Computed values

ScHf4NbSi4 [P4/m, tetragonal] by r2SCAN meta-GGA => zz component of the Sc electric-field-gradient tensor in its principal axis system 0.71 ×10²¹ V/m², Sc-site field-gradient asymmetry parameter 0.00, size of the Sc NMR quadrupolar coupling CQ 3.76 MHz, highest NQR transition frequency for Sc 0.807 MHz, zz component of the Hf electric-field-gradient tensor in its principal axis system -3.19 ×10²¹ V/m², Hf-site field-gradient asymmetry parameter 0.99
Pt2RhSi [C2/m, monoclinic] by r2SCAN meta-GGA => zz component of the Rh electric-field-gradient tensor in its principal axis system -3.06 ×10²¹ V/m², zz component of the Si electric-field-gradient tensor in its principal axis system -2.65 ×10²¹ V/m², Si-site field-gradient asymmetry parameter 0.41